Calculated properties

r2SCAN run on Mg₂Ag₃ (No. 43) finished: elastic constant (C11) = 136 GPa, elastic constant (C12) = 42.7 GPa, elastic constant (C13) = 50.4 GPa, elastic constant (C22) = 136 GPa, elastic constant (C23) = 49.2 GPa, elastic constant (C33) = 121 GPa
HSE06 run on MgSeO₄ (No. 62), C at the O position (C_{O}), 8d site (0.12, 0.05, 0.33) (remark: further charges may be stable) finished: transition level above valence band (+4/+2) = 0.46 eV, transition level below conduction band (+4/+2) = 5.17 eV, transition level above valence band (+2/+1) = 2.53 eV, transition level below conduction band (+2/+1) = 3.10 eV, transition level above valence band (+1/-2) = 4.64 eV, transition level below conduction band (+1/-2) = 0.99 eV
r2SCAN run on MgAuZn₃ (No. 11) finished: colour CIELAB (L*) = 91, colour CIELAB (a*) = -1, colour CIELAB (b*) = 3, colour CIELAB (C*) = 4
r2SCAN+U run on ZnMnO₃ (No. 148) finished: mean electron mass = 2.30 m_e
r2SCAN+rVV10 run on C₁₀H₁₆CdN₆NiO₂ (No. 15) finished: energy above hull = 220 meV/atom, cohesive energy = 4.46 eV/atom, density = 1.90 g/cm³
r2SCAN+rVV10 run on Sr₃AsCl₃ (No. 221) finished: field gradient Vzz (Sr) = -10.9 ×10²¹ V/m², field gradient's asymmetry (Sr) = 0.00, quadrupole coupling size (Sr) = 80.6 MHz, highest NQR line (Sr) = 13.4 MHz, field gradient Vzz (As) = 0.00 ×10²¹ V/m², field gradient Vzz (Cl) = -3.99 ×10²¹ V/m²
HSE06 run on Li₂CaSn₂Te₄ (No. 166) finished: calculated least direct gap = 1.57 eV
r2SCAN + spin-orbit coupling run on Cu4CrS4 (I-42m) finished: orbital moments (spins along c, Cr) = -0.050 μB, orbital moments (spins along a, Cr) = -0.044 μB
r2SCAN+rVV10 run on Bi₂Ru₂O₇(100) (Fd-3m) grown on Pd₄S(001) (P-42₁c) finished: shortest distance across = 2.13 Å
r2SCAN+rVV10 shifted to the HSE06 gap run on ErW(CN)8·4H2O (P4/nmm) finished: refractive index at long wavelengths = 1.70, electronic permittivity = 2.90, refractive index at 589 nm = 1.24, birefringence at long wavelengths = 0.009, birefringence at 589 nm = 0.699, onset of direct absorption at 1 per μm = 2.01 eV
BEEF-vdW run on NbMoTe4 (Amm2) finished: volume = 27.6 Å³/atom
r2SCAN+rVV10 run on C₁₂H₁₃N₃O₃ (No. 2) finished: bulk modulus = 16 GPa
r2SCAN run on Tb(SeO3)Cl (Pnma) (remark: 4f levels left out) finished: energy above hull = 0.0 meV/atom, density = 4.74 g/cm³
r2SCAN run on GdNiAl₄ (No. 63) finished: electrons per atom (filled shells, Al 3p) = 2.1, band centre from the Fermi level (filled shells, Al 3p) = -3.45 eV
PBEsol run on MnAuO₃ (No. 11) (remark: not the ground state; doubtful: it relaxed to a cell whose proportions differ from the given one's by over 8%) finished: largest spin moment on one atom = 3.111 μB
r2SCAN with HSE06 band edges run on moskvinite KNa₂YSi₆O₁₅, Al at the Si position (Al_{Si}), on the 16j site with fractional coordinates 0.17, 0.15, 0.47 finished: zero phonon line (electron capture at charge 0) = 5.16 eV, relaxation energy (electron capture at charge 0) = 1.28 eV, mean phonon energy (electron capture at charge 0) = 68 meV, lower bound on the Huang Rhys factor (electron capture at charge 0) = 18.8, classical barrier to nonradiative capture (electron capture at charge 0) = 2.92 eV, emission peak if radiative (electron capture at charge 0) = 3.87 eV
HSE06 run on cassiterite (SnO₂), Cu interstitial defect (Cuᵢ) finished: emission width at 300 K (hole capture at charge +1) = 0.66 eV
mBEEF run on TaCu₆Al₅ (No. 65) finished: density of states within about 0.4 eV of the Fermi level = 0.380 states/eV per atom
r2SCAN+rVV10 run on C5H3NI2 (Fmm2) finished: calculated least direct gap = 3.60 eV, calculated band gap with spin-orbit coupling = 3.09 eV
r2SCAN run on LaAg₄Sn₂ (No. 136) (remark: elastically unstable) finished: density = 8.56 g/cm³
r2SCAN+rVV10 run on La₈Ge₃AsTe₄ (No. 166) (remark: metallic, and in good metals electrons carry most of the heat) finished: bulk over shear modulus = 1.69, longitudinal sound speed = 4.18 km/s, transverse sound speed = 2.40 km/s, mean sound speed = 2.67 km/s, Debye temperature = 250 K, minimum lattice thermal conductivity = 0.49 W/(m K)
r2SCAN run on CaLa₂Ir₂ (No. 127) finished: nearest neighbours (La–Ir) = 3.02 Å, nearest neighbours (Ca–Ir) = 3.07 Å
r2SCAN run on vacancy-ordered double perovskite Cs₂SnBr₆ finished: static permittivity = 5.9
r2SCAN run on EuYPb₆ (No. 123) finished: energy of formation = -0.43 eV/atom
r2SCAN with HSE06 band edges run on BaAs₂O₆ (No. 15), H interstitial defect (Hᵢ) finished: zero phonon line (hole capture at charge -1) = 3.03 eV, relaxation energy (hole capture at charge -1) = 1.40 eV, mean phonon energy (hole capture at charge -1) = 53 meV, lower bound on the Huang Rhys factor (hole capture at charge -1) = 26.6, classical barrier to nonradiative capture (hole capture at charge -1) = 0.48 eV, emission peak if radiative (hole capture at charge -1) = 1.64 eV
r2SCAN run on Rb₇Au₅O₂ (No. 71) finished: mean Bader basin volume (Rb) = 27.6 Å³, mean Bader basin volume (Au) = 42.5 Å³, mean Bader basin volume (O) = 16.5 Å³
r2SCAN run on Mg₁₀Zn₃In₃ (No. 189) finished: interband ε2 (3 eV) = 5.4, interband ε2 (5 eV) = 1.3
r2SCAN run on Mn₂Pd₉Au (No. 123) finished: mean Bader basin volume (Mn) = 10.8 Å³, mean Bader basin volume (Pd) = 15.8 Å³, mean Bader basin volume (Au) = 17.2 Å³
PET-MAD-S 1.6+D3(BJ) (machine-learned potential) run on KBiO2 (C2/c), +1% biaxial strain in the (010) plane finished: energy relative to the unstrained cell = 1.177 meV/atom, mean in-plane stress, positive in tension = 1.014 GPa
r2SCAN run on Ba₃Zn₈Ga₃ (No. 12) (remark: metallic, and in good metals electrons carry most of the heat) finished: bulk over shear modulus = 1.71, longitudinal sound speed = 3.69 km/s, transverse sound speed = 2.11 km/s, mean sound speed = 2.35 km/s, Debye temperature = 248 K, minimum lattice thermal conductivity = 0.55 W/(m K)
r2SCAN+U+rVV10 run on K₅VI₈ (No. 65) finished: site moments (V) = 2.04 μB
r2SCAN+rVV10 run on Sn3Sb2As (I4/mmm) finished: bulk modulus = 64 GPa